Task: estimate the MACE-MPA-0 (machine-learned potential) result for MgAg2ZrSe4 in I-42m.
Answer: unit cell volume (16 atoms) 459.2 Å³ and volume per atom 28.70 Å³

Task: estimate the PET-OMAD-S (machine-learned potential) result for HgCd₂MgS₄ in I4̄2m.
Answer: unit cell volume 388.3 Å³ and number of formula units Z 2

Task: estimate the AM05 result for Ag₃Au in P6̄m2.
Answer: unit cell volume 66.77 Å³, number of formula units Z 1 and volume per atom 16.69 Å³

Q: What does BEEF-vdW give for 3R-zirconium dichloride?
A: The unit cell volume (hexagonal axes, Z = 3) is 206.3 Å³.

Q: What does DFT-PBE give for CdGePAs in R3m?
A: The unit cell volume (hexagonal axes, 12 atoms) is 305.8 Å³.

Task: estimate the DFT (LDA) result for InGaN2 in R3m.
Answer: unit cell volume (hexagonal axes) 313.7 Å³, number of formula units Z 6 and volume per atom 13.07 Å³

Task: estimate the DFT-PBE result for NbTi₅ in Pmmm.
Answer: unit cell volume 104.6 Å³, number of atoms in the cell 6 and volume per atom 17.43 Å³

Task: estimate the DFT-HSE06 result for CsVWO6 in Ima2.
Answer: unit cell volume (36 atoms) 534.2 Å³

Task: estimate the DFT-PBE result for GeS (germanium monosulfide) in R3m.
Answer: unit cell volume (hexagonal axes) 126.3 Å³ and number of formula units Z 3

Q: What does DFT-r2SCAN give for AlScB₃ in R3̄m?
A: The unit cell volume (hexagonal axes) is 306.6 Å³, the number of formula units Z is 6 and the volume per atom is 10.22 Å³.

Task: estimate the DFT-r2SCAN result for GaNiCaSr in R3m.
Answer: unit cell volume (hexagonal axes, 12 atoms) 354.4 Å³

Q: What does rev-vdW-DF2 give for SnSiAs2S2 in P1?
A: The unit cell volume is 150.0 Å³ and the number of atoms in the cell is 6.

Q: What does r2SCAN+rVV10+SOC give for AlIn2GaP3Sb in Pm?
A: The unit cell volume is 198.5 Å³ and the number of formula units Z is 1.

Q: What does r2SCAN+D3(BJ)-ATM give for BaIr2BP in I4mm?
A: The unit cell volume is 185.1 Å³ and the number of formula units Z is 2.

Task: estimate the DFT-r2SCAN result for GeV4Te8 in F-43m.
Answer: unit cell volume (52 atoms) 1405 Å³ and volume per atom 27.02 Å³

Q: What does r2SCAN+rVV10 give for orthorhombic Sb2Se3 in Pnma?
A: The unit cell volume is 556.0 Å³ and the number of atoms in the cell is 20.

Task: estimate the DFT-PBEsol result for In₄Al₂PBi₅ in P3m1.
Answer: unit cell volume (12 atoms) 404.0 Å³ and volume per atom 33.66 Å³

Task: estimate the DFT-r2SCAN result for IrNiTb₂ in Pmc2₁.
Answer: unit cell volume 166.2 Å³ and number of formula units Z 2

Task: estimate the optB86b-vdW result for HgF (mercury(I) fluoride) in I4/mmm.
Answer: unit cell volume 150.6 Å³, number of atoms in the cell 8 and volume per atom 18.82 Å³

Task: estimate the DFT (LDA) result for CaF2-type cobalt disilicide.
Answer: unit cell volume 147.3 Å³ and number of atoms in the cell 12

Task: estimate the r2SCAN+rVV10 result for SbP₉ in P2₁/m.
Answer: unit cell volume 460.4 Å³ and number of atoms in the cell 20

Task: estimate the DFT-r2SCAN result for CdCa₂N in Cmcm.
Answer: unit cell volume 350.4 Å³, number of formula units Z 4 and volume per atom 21.90 Å³

Task: estimate the DFT-HSE06 result for BaHfF6 in Cmme (remark: doubtful: two programs disagree under PBEsol).
Answer: unit cell volume 476.3 Å³, number of atoms in the cell 32 and volume per atom 14.88 Å³

Q: What does DFT-r2SCAN give for Y₁₂Si₂₄N₄₃ in Cmm2?
A: The unit cell volume (Z = 2) is 1877 Å³.

Q: What does DFT-r2SCAN give for WTa₃Si₂ in C2?
A: The unit cell volume is 375.5 Å³, the number of formula units Z is 4 and the volume per atom is 15.64 Å³.

Q: What does DFT-r2SCAN give for AgLiCl₄ in C2/m?
A: The unit cell volume (Z = 2) is 275.6 Å³.

Q: What does PET-OMat-S (machine-learned potential) give for Ta₂Ti₂Si₃Ge in Pmm2?
A: The unit cell volume (8 atoms) is 126.9 Å³ and the volume per atom is 15.86 Å³.

Task: estimate the DFT-PBE result for Ag4In in Ccce.
Answer: unit cell volume 422.6 Å³ and number of atoms in the cell 20

Task: estimate the DFT-PBEsol result for AlGaN₂ in P6̄m2.
Answer: unit cell volume 41.90 Å³ and number of atoms in the cell 4

Q: What does CHGNet 0.3.0 (machine-learned potential) give for MgHg₃S₄ in Amm2?
A: The unit cell volume (16 atoms) is 418.1 Å³ and the volume per atom is 26.13 Å³.

Task: estimate the MACE-MPA-0 (machine-learned potential) result for PbSi₅ in P3m1.
Answer: unit cell volume 140.8 Å³ and number of atoms in the cell 6

Q: What does DFT-PBEsol give for SnGe₂S₃ in P4/mmm?
A: The unit cell volume (12 atoms) is 248.1 Å³.